Computed values

[PBEsol] barium scandium copper telluride BaScCuTe3 (Cmcm, No. 63): min. optical phonon freq. at Γ (imag. as negative) = 40.51 cm-1, directionally averaged linear coefficient of thermal expansion (CTE) at 300 K = 16.33 ppm/°C, thermodynamic Grüneisen parameter γth at 300 K = 1.493, isobaric heat capacity at 300 K = 148.68 J/(mol K), S_298.15 = 263.10 J/(mol K)
[PBEsol+DMFT] CoPt6In (P4/mmm), +0.5% biaxial strain in the (001) plane (remark: not the ground state): electronic specific heat coefficient Cel/T = 64.432 mJ/(mol K²)
[r2SCAN] RaMnAm2S5 (I4/mcm): energy above hull (E_hull) = 24 meV atom⁻¹, cohesive energy Ec = 4.55 eV atom⁻¹, electronic DOS g(EF) = 0.81 per eV per atom, bare electronic specific heat coefficient γ = 17.10 mJ/(mol K²), crystal density = 7.17 g cm⁻³, formation energy with SOC = -1.904 eV atom⁻¹
[r2SCAN] rhodium bismuth phosphide RhBiP (P21/c, No. 14): energy above hull (E_hull) = 60 meV atom⁻¹, cohesive energy Ec = 4.17 eV atom⁻¹, electronic DOS g(EF) = 0.05 per eV per atom, bare electronic specific heat coefficient γ = 0.33 mJ/(mol K²), crystal density = 9.62 g cm⁻³, formation energy with SOC = -0.432 eV atom⁻¹
[r2SCAN] Sc2SbO2 (I4/mmm, No. 139): energy above hull (E_hull) = 61 meV atom⁻¹, cohesive energy Ec = 6.07 eV atom⁻¹, electronic DOS g(EF) = 0.11 per eV per atom, bare electronic specific heat coefficient γ = 1.35 mJ/(mol K²), crystal density = 4.89 g cm⁻³, formation energy with SOC = -2.810 eV atom⁻¹
[PBEsol+DMFT] RuPd5 (P-62m): electronic specific heat coefficient Cel/T = 45.018 mJ/(mol K²)
[r2SCAN] LaAuGa3 (I4mm): energy above hull (E_hull) = 0.0 meV atom⁻¹, cohesive energy Ec = 3.90 eV atom⁻¹, electronic DOS g(EF) = 0.26 per eV per atom, bare electronic specific heat coefficient γ = 3.10 mJ/(mol K²), crystal density = 8.81 g cm⁻³, formation energy with SOC = -0.746 eV atom⁻¹
[r²SCAN+U] calcium vanadium oxide CaV2O4 (P21/c, No. 14): constant-volume heat capacity (Cv, 50 K) = 7.7 J/(mol K), constant-volume heat capacity (Cv, 100 K) = 39.9 J/(mol K), constant-volume heat capacity (Cv, 200 K) = 101.5 J/(mol K), constant-volume heat capacity (Cv, 298 K) = 133.0 J/(mol K), constant-volume heat capacity (Cv, 600 K) = 162.4 J/(mol K), constant-volume heat capacity (Cv, 1000 K) = 170.1 J/(mol K)
[PBEsol+DMFT] Ru12Al2Ga intermetallic (I4/m, No. 87): electronic specific heat coefficient Cel/T = 50.10 mJ/(mol K²)
[r2SCAN] BaPdGaAl intermetallic (R3m, No. 160): energy above hull (E_hull) = 93 meV atom⁻¹, cohesive energy Ec = 3.76 eV atom⁻¹, electronic DOS g(EF) = 0.61 per eV per atom, bare electronic specific heat coefficient γ = 5.72 mJ/(mol K²), crystal density = 5.67 g cm⁻³
[PBEsol+DMFT] cobalt nickel arsenide CoNiAs (F-43m, No. 216): electronic specific heat coefficient Cel/T = 8.181 mJ/(mol K²)
[r²SCAN+rVV10] Y2Te5O13 (P-1): lattice vibrational entropy at 50 K = 44 J/(mol K), lattice vibrational entropy at 100 K = 136 J/(mol K), lattice vibrational entropy at 200 K = 314 J/(mol K), lattice vibrational entropy at 298 K = 458 J/(mol K), lattice vibrational entropy at 600 K = 760 J/(mol K), lattice vibrational entropy at 1000 K = 1004 J/(mol K)
[r2SCAN] CuGa2SeS3 (P1): energy above hull (E_hull) = 83 meV atom⁻¹, cohesive energy Ec = 3.60 eV atom⁻¹, electronic DOS g(EF) = 0.49 per eV per atom, bare electronic specific heat coefficient γ = 7.98 mJ/(mol K²), crystal density = 4.23 g cm⁻³
[r²SCAN+rVV10] cesium ruthenium arsenide Cs3Ru2As3 (P21/m, No. 11): energy above hull (E_hull) = 0.0 meV atom⁻¹, cohesive energy Ec = 3.62 eV atom⁻¹, electronic DOS g(EF) = 0.64 per eV per atom, bare electronic specific heat coefficient γ = 12.08 mJ/(mol K²), crystal density = 5.91 g cm⁻³
[r2SCAN] zinc hafnium nitride ZnHfN2 (P3m1, No. 156): lattice vibrational entropy at 50 K = 7.6 J/(mol K), lattice vibrational entropy at 100 K = 26.0 J/(mol K), lattice vibrational entropy at 200 K = 60.0 J/(mol K), lattice vibrational entropy at 298 K = 88.4 J/(mol K), lattice vibrational entropy at 600 K = 148.8 J/(mol K), lattice vibrational entropy at 1000 K = 197.6 J/(mol K)
[PBEsol+DMFT] Rh2AlIn intermetallic (P-3m1, No. 164): electronic specific heat coefficient Cel/T = 5.924 mJ/(mol K²)
[r2SCAN] PtAu3Zn8 intermetallic (Fmmm, No. 69): energy above hull (E_hull) = 49 meV atom⁻¹, cohesive energy Ec = 2.55 eV atom⁻¹, electronic DOS g(EF) = 0.32 per eV per atom, bare electronic specific heat coefficient γ = 9.1 mJ/(mol K²), crystal density = 10.52 g cm⁻³, formation energy with SOC = -0.238 eV atom⁻¹
[r2SCAN] scandium ruthenium germanide Sc3RuGe3 (C2/m, No. 12): energy above hull (E_hull) = 32 meV atom⁻¹, cohesive energy Ec = 5.13 eV atom⁻¹, electronic DOS g(EF) = 0.41 per eV per atom, bare electronic specific heat coefficient γ = 6.72 mJ/(mol K²), crystal density = 5.86 g cm⁻³
[r2SCAN] titanium aluminum germanide Ti2AlGe3 (Amm2, No. 38): energy above hull (E_hull) = 0.0 meV atom⁻¹, cohesive energy Ec = 4.57 eV atom⁻¹, electronic DOS g(EF) = 0.30 per eV per atom, bare electronic specific heat coefficient γ = 4.26 mJ/(mol K²), crystal density = 5.96 g cm⁻³
[PBEsol] magnesium lanthanum gold phosphide MgLaAuP2 (P3m1, No. 156): min. optical phonon freq. at Γ (imag. as negative) = 72.31 cm-1, directionally averaged linear coefficient of thermal expansion (CTE) at 300 K = 13.06 ppm/°C, in-plane (⊥ c) coefficient of linear thermal expansion at 300 K = 12.20 ppm/°C, linear thermal expansion coefficient parallel to the c axis at 300 K = 14.78 ppm/°C, thermodynamic Grüneisen parameter γth at 300 K = 1.822, isobaric heat capacity at 300 K = 117.65 J/(mol K)
[r²SCAN+rVV10] rubidium potassium cerium selenide Rb4KCe3Se8 (R-3m, No. 166): energy above hull (E_hull) = 19 meV atom⁻¹, cohesive energy Ec = 4.21 eV atom⁻¹, electronic DOS g(EF) = 0.94 per eV per atom, bare electronic specific heat coefficient γ = 35.5 mJ/(mol K²), crystal density = 4.56 g cm⁻³
[PBEsol+DMFT] gold nickel indium antimonide AuNi2InSb (P3m1, No. 156): electronic specific heat coefficient Cel/T = 5.740 mJ/(mol K²)
[PBEsol] zircon-type BTaO4: S_298.15 = 70.44 J/(mol K)
[r2SCAN] TaRh2Zn intermetallic (Fm-3m, No. 225): energy above hull (E_hull) = 50 meV atom⁻¹, cohesive energy Ec = 5.68 eV atom⁻¹, electronic DOS g(EF) = 0.67 per eV per atom, bare electronic specific heat coefficient γ = 6.28 mJ/(mol K²), crystal density = 12.87 g cm⁻³, formation energy with SOC = -0.607 eV atom⁻¹